Computed values

monoclinic Sr2InTaO6 [P21/c, No. 14], Sn incorporated on the In sublattice by DD-RSH-CAM -> (+/-) defect level above the top of the valence band 5.54 eV, (+/-) defect level below the bottom of the conduction band 1.70 eV
trigonal InAl5As3P3 [P3m1, No. 156], ε_[11-20] = -2.25%, uniaxial by r2SCAN -> hole eff. mass (directional harmonic avg.) 0.315 m_0, strain energy E_s 4.396 meV atom⁻¹, uniaxial stress (tension positive) -2.801 GPa
a-(SnO2)0.692(GeO2)0.227(In2O3)0.081 by r²SCAN with HSE06's shift (remark: a learned potential made the glass) -> calculated optical band gap E_g from the Tauc plot 2.410 eV, refractive index at 633 nm 2.030
orthorhombic YNaSTe [Cmmm, No. 65] by r²SCAN+D3(BJ) -> E_f -1.84 eV atom⁻¹
orthorhombic Sr2MgSb2 [Cmc21, No. 36], interstitial Sb by r²SCAN+rVV10 with HSE06 band edges -> number of unpaired electrons in the +2 charge state 1, number of unpaired electrons in the +1 charge state 0.00, number of unpaired electrons in the 0 charge state 1, number of unpaired electrons in the -1 charge state 0.00
monoclinic SrAlSiN3 [Cc, No. 9] by r2SCAN -> E_f -1.47 eV atom⁻¹
orthorhombic Y3Mg3Zn8 [Immm, No. 71] by r2SCAN -> absorption cross section per unit volume of a small sphere in water from 400 to 700 nm 20 μm²/μm³, absorption cross section per unit volume of a small sphere in water from 700 to 1350 nm 4.1 μm²/μm³
trigonal KMgTeI [P3m1, No. 156] by HSE06 -> calculated E_g (direct) 3.378 eV, hole eff. mass (directional harmonic avg.) 0.497 m_0
hexagonal Mg3Pd5Ag [P63/mcm, No. 193] by r2SCAN -> worst-axis ρ_0λ 13.4 ×10⁻¹⁶ Ω m²
rhombohedral Si3O6I [R-3m, No. 166] by r²SCAN+rVV10 -> mass density 3.01 g/cc, decomposition energy (negative if stable) 31 meV atom⁻¹, cohesive energy E_c 6.02 eV atom⁻¹
rhombohedral Ba3SrY2Sb2O12 [R3, No. 146] by r2SCAN -> average electron effective mass 0.45 m_0
orthorhombic NdTe3 [Cmcm, No. 63] by r²SCAN+rVV10 -> stiffness coefficient c44 14.7 GPa, stiffness coefficient c55 53.6 GPa, stiffness coefficient c66 15.1 GPa
monoclinic La2Os2Ge2C [C2/m, No. 12] by r2SCAN -> R at λ = 450 nm 42 %, R at λ = 550 nm 43 %, R at λ = 633 nm 44 %, R at λ = 650 nm 44 %
orthorhombic Gd3ScO6 [Cmc21, No. 36] by HSE06 -> calculated energy gap 5.23 eV
cubic Mg6Hf2N6ClF [Fm-3m, No. 225] by r2SCAN -> cell volume per atom 11.2 Å^3/atom
orthorhombic Cu2SnTe3 [Imm2, No. 44], +1.5% (010) biaxial strain by r2SCAN -> longest Cu–neighbour distance in the first coordination sphere 2.601 angstrom, out-of-plane strain normal to (010) -1.023 %